At the r2SCAN level, VPd6Au3 [P21/m] shows a V magnetic moment of 1.46 μ_B.

According to r2SCAN, BiMg2HfO6 [R3] has a Bi magnetic moment of 0.11 μ_B.

According to r²SCAN+rVV10, C6H4Cl2CuN2 [P21/c] has a Cu magnetic moment of 0.60 μ_B.

At the r2SCAN level, FeNiPt2 [I4/mmm] shows a Fe magnetic moment of 3.40 μ_B, a Ni magnetic moment of 0.93 μ_B and a Pt magnetic moment of 0.41 μ_B.

According to r²SCAN+U, NiMn3Cr2(PO4)6 [P1] has a Ni magnetic moment of 1.71 μ_B.

According to r²SCAN+rVV10, americium diiodide (AmI2) [P21/c] has an Am magnetic moment of 6.73 μ_B.

According to r2SCAN, MnSbSe [P21/c] has a Mn magnetic moment of 4.03 μ_B and a Sb magnetic moment of -0.13 μ_B.

At the r2SCAN level, K6AgSn2 [R-3m] shows a Sn magnetic moment of 0.10 μ_B.

According to r²SCAN+U, CrPO4·H2O [C2/c] has a Cr magnetic moment of 2.40 μ_B.

According to r²SCAN+U, EuMnTeO6 [P312] has a Eu magnetic moment of 6.23 μ_B and a Mn magnetic moment of 3.18 μ_B.

According to r²SCAN+rVV10, Cs2CrNp2S6 [C2/m] has a Cr magnetic moment of 2.91 μ_B.

At the r2SCAN level, Ac2PaN4 [Pbam] shows a Pa magnetic moment of 0.09 μ_B.

At the r2SCAN level, Eu2GeOsO8 [C2] shows an Os magnetic moment of 0.55 μ_B.

According to r2SCAN, Mn2TiSn [Fm-3m] has a Mn magnetic moment of 3.47 μ_B, a Ti magnetic moment of -1.39 μ_B and a Sn magnetic moment of -0.04 μ_B.

At the r²SCAN+U level, LiCeSnCl6 [P-31c] shows a Ce magnetic moment of 0.99 μ_B.

According to r2SCAN, CrMn3Ni12 [P4/mmm] has a Cr magnetic moment of 2.31 μ_B.